r2SCAN+U run on johannsenite (CaMnSi₂O₆), calculated at 300 K finished: lattice thermal conductivity κL = 5.4 W/m-K, κL (isotopically pure) = 5.4 W/m-K, lattice thermal conductivity at a grain size of 100 nm = 4.2 W/m-K, lattice component of thermal diffusivity = 2.2 mm²/s, isochoric heat capacity Cv = 2.45 MJ/(m³ K), specific-heat-weighted anharmonic phonon linewidth in percent of frequency = 1.8
r2SCAN run on CuAu2F8 (P21/c), at 300 K finished: lattice thermal conductivity κL = 1.8 W/m-K, κL (isotopically pure) = 1.8 W/m-K, lattice thermal conductivity at a grain size of 100 nm = 1.6 W/m-K, lattice component of thermal diffusivity = 0.73 mm²/s, isochoric heat capacity Cv = 2.52 MJ/(m³ K), specific-heat-weighted anharmonic phonon linewidth in percent of frequency = 3.7